Calculated properties

Cd$_2$Te$_3$I$_2$Br$_2$ (P$\bar{3}$m1, #164), gap: G0W0, wavelength: 193, period: 100, width: 30, height: 150
functional: r2SCAN+D4 with the gap of G₀W₀@r2SCAN, with independent particles
optical constant n of the film at a wavelength of 193 nm: 1.98
imaginary part of the film's refractive index at 193 nm: 1.23